Computed values

At the r²SCAN level, chalcopyrite SnBeAs2(110) (top layer As, then BeSn) shows a displacement of surface arsenic atoms away from the middle of the slab of 0.08 angstrom. According to r²SCAN, Al3PtMg2CaGe2 (Amm2) has an EFG tensor eigenvalue V_zz for Ca of -0.65 ×10²¹ V/m², a (V_xx − V_yy)/V_zz at the Ca site of 0.60, a magnitude of the Ca quadrupole coupling constant of 0.644 MHz, a highest nuclear quadrupole resonance frequency of calcium of 0.133 MHz, an EFG tensor eigenvalue V_zz for Mg of -0.95 ×10²¹ V/m² and a (V_xx − V_yy)/V_zz at the Mg site of 0.04. At the r²SCAN level, Cu3NaO2 (P2) shows a lowest zone-center optical phonon frequency (negative if imaginary) of 35.89 cm-1. According to r2SCAN+rVV10, C21H14N2O2 (P-1) has a 2p-projected electron count per N site in the occupied bands of 2.7 and a barycentre of the filled part of the N 2p band referenced to the valence band edge E_v of -5.89 eV. According to r2SCAN with HSE06 band edges, H_i in SnCu4P10 (R3m) has a (1+/0) donor level above the valence band of 0.77 eV, a (1+/0) donor level below the conduction band of 0.27 eV, a (0/1-) acceptor level above the valence band of 0.93 eV and a (0/1-) acceptor level below the conduction band of 0.11 eV. According to r2SCAN+rVV10, bilayer PdAsS has an out-of-plane interlayer stiffness of 80.8 GPa/nm, a shear stiffness of 11.4 GPa/nm and an interlayer distance between facing atomic planes of 2.56 angstrom. At the r²SCAN level, La3Rh2PtIn3 (P-62m) shows a 5d-projected electron count per La site in the occupied bands of 2.1, an occupied La 5d band center relative to the Fermi level of -2.29 eV, a 4f-projected electron count per La site in the occupied bands of 0.2, an occupied La 4f band center relative to the Fermi level of -1.60 eV, a 4d-projected electron count per Rh site in the occupied bands of 8.4 and an occupied Rh 4d band center relative to the Fermi level of -2.09 eV. At the r2SCAN+D4 level, ZnHPTeO6 (P21) shows a calculated E_gap of 4.01 eV. According to HSE, Zn2CuIrBa4(11-20) (P-6m2) (11.1 Å thin film) has a calculated E_gap of 0.00 eV. At the r²SCAN level, OsYPO (P4/nmm) shows an electronic DOS at the Fermi energy of 0.19 per eV per atom. According to r2SCAN+rVV10, Rb2UPuSe4 (P2/m) has an electronic DOS at the Fermi energy of 0.30 per eV per atom. At the HSE level, Re2ThK2N6 (C2/m) shows a calculated smallest valence-to-conduction band separation at the same k-point of 2.59 eV, a calculated E_g (with SOC) of 2.23 eV and a calculated min. direct gap (incl. SOC) of 2.51 eV.